| Formula | Space group | Case | Theory | Magnetic-ion character at the poorer band edge in DMFT, set to 0 if gapless or if a wide band determines the gap [%] |
|---|---|---|---|---|
| intermetallic Zr₂TiBi | I4/mcm | double counting: fixed, bands: pbesol, kelvin: 600 | PBEsol+DMFT at 600 K with a fixed double counting | 0.00 |
| O3-TiNaO₂ | R-3m | - | r2SCAN+DMFT at 600 K | 0.00 |